{"formula": "NaAlH4", "sg": "Cmcm", "xc": "PET-OMat-S (machine-learned potential)", "cell volume (24 atoms) [Å³]": 321.8, "volume per atom [Å³]": 13.41}
{"formula": "Co3CuPtNi3", "sg": "Fmmm", "xc": "MACE-MPA-0 (machine-learned potential)", "cell volume (64 atoms) [Å³]": 756.3}
{"formula": "La2GeBr2", "sg": "R-3m", "xc": "HSE06+D3", "cell volume (hexagonal axes) [Å³]": 478.9, "number of atoms in the cell": 15, "volume per atom [Å³]": 31.93}
{"formula": "Pt3Cu2", "sg": "P-3m1", "xc": "MEAM (force field)", "cell volume (Z = 1) [Å³]": 70.43}